First-principles data

[r2SCAN] HfO2 [Pca21], La on Hf's site next to a vacancy of O: metastable charge-state transition level (2-/1-) referenced to the VBM = 4.56 eV, metastable charge-state transition level (3-/2-) referenced to the VBM = 4.56 eV